Formula & Symmetry & System & Functional & Remark & ΔE$_f$ [eV atom⁻¹] & measured \\
\hline
HfNbCu2Si4 & P4mm & - & r²SCAN & - & -0.47 & - \\
Ba$_3$PbMgUO$_9$ & P4/nmm & - & r²SCAN & - & -2.83 & - \\
TaNbCo$_4$ & Pmma & (2+2) SL & TM & - & -0.18 & - \\
CsBiMoSe$_5$ & P4/nmm & - & r²SCAN & - & -0.40 & - \\
La$_2$TaMoN$_5$ & P2$_1$ & - & r²SCAN & - & -1.29 & - \\
In$_3$Al$_2$N$_5$ & C2/m & - & RPA@r2SCAN & - & -0.36 & - \\
K$_3$CeP$_2$S$_8$ & P2$_1$/c & - & r2SCAN+rVV10 & - & -1.26 & - \\
Mn$_2$CrGa$_3$ & P4/mmm & - & PET-OMat-S (machine-learned potential) & not the ground state & -0.05 & - \\
Ca$_{0.75}$Sr$_{0.25}$Rh$_2$Ge$_2$ & I4/mmm & random alloy & r²SCAN & - & -0.86 & - \\
Au3Cu2 & R-3m & - & r²SCAN & - & 0.01 & - \\
Ba$_2$AuP & Pmc2$_1$ & - & r2SCAN+rVV10 & - & -0.99 & - \\
Mo$_2$SeTe$_3$ & P2/m & - & MS-PBEl & doubtful: it includes the strain energy of another functional's geometry & -0.35 & - \\
Fe$_3$(BO$_3$)$_2$ & Pnnm & - & r2SCAN+U & - & -2.04 & - \\
YbSn & P4/mmm & - & r²SCAN & - & -0.72 & - \\
CaCrF$_6$ & R$\bar{3}$ & - & r2SCAN+U & - & -3.27 & - \\
LiAuP$_2$ & Cc & - & r²SCAN & - & -0.41 & - \\
Pr$_{23}$Os$_7$Tl$_4$ & P6$_3$mc & - & r²SCAN & - & -0.20 & - \\
Er$_4$Ni$_2$InGe$_4$ & C2/m & - & r²SCAN & - & -0.86 & - \\
MgRh2B2 & I4/mmm & - & MACE-MPA-0 (machine-learned potential) & - & -0.43 & - \\
CaAlSn & P6$_3$/mmc & - & r²SCAN & - & -0.49 & - \\
Au2CuSn & R3m & - & LDA & doubtful: it includes the strain energy of another functional's geometry & -0.03 & - \\
V$_3$Mo$_3$Si$_2$ & Pmm2 & - & r²SCAN & - & -0.48 & - \\
Co0.233Rh0.767Ga & Pm-3m & random alloy & r²SCAN & - & -0.59 & - \\
CoCu3Ni3 & Imm2 & - & HSE & doubtful: it includes the strain energy of another functional's geometry & 0.05 & - \\
K2Er4Cu4S9 & C2/m & - & r²SCAN & - & -1.66 & - \\
BaAl2O4 & P21/c & - & r²SCAN & - & -3.32 & BaAl2O4 (P63): formation enthalpy -2326 kJ/mol \\
Ba6(Te2O6)(TeO3)2Cl4 & C2/m & - & r²SCAN & - & -2.32 & - \\
Sr$_3$AlN$_3$ & P2$_1$/c & - & r²SCAN & - & -1.01 & - \\
Mg$_2$Fe$_2$Se$_5$ & Pca2$_1$ & - & r2SCAN+rVV10 & - & -0.76 & - \\
Pd5Ag4 & I4/mmm & - & MACE-MPA-0 (machine-learned potential) & - & -0.03 & - \\
Ca$_2$MgO$_3$ & P$\bar{3}$m1 & - & WC & - & -2.90 & - \\
Ca$_3$Ir$_2$O$_6$ & R$\bar{3}$c & - & r²SCAN & - & -2.02 & - \\